First-principles data

formula & space group & functional & result \\
\hline
Mg2Al2O5 & Pbam & r²SCAN & unit cell volume (Z = 4) 319.0 Å³ \\
clinoenstatite (MgSiO$_3$) & No. 14 & PET-OMat-S (machine-learned potential) & unit cell volume 432.5 Å³; number of formula units Z 8 \\
HfSnS$_2$Se$_2$ & No. 156 & PBE+D3(BJ) & unit cell volume 142.5 Å³; number of atoms in the cell 6 \\
CaCoPH & R-3m & SevenNet-l3i5 (machine-learned potential) & unit cell volume (hexagonal axes) 357.1 Å³; number of formula units Z 6 \\
MgRuN$_2$ & No. 33 & HSE06 & unit cell volume 196.6 Å³; number of formula units Z 4 \\
WSiGeO6 & P2 & LDA & unit cell volume (9 atoms) 139.8 Å³ \\
defect stannite ZnGa$_2$S$_4$ & - & MACE-MPA-0 (machine-learned potential) & unit cell volume 303.1 Å³; number of formula units Z 2 \\
orthorhombic MgSiN$_2$ & No. 33 & PBEsol & unit cell volume 170.5 Å³; number of atoms in the cell 16 \\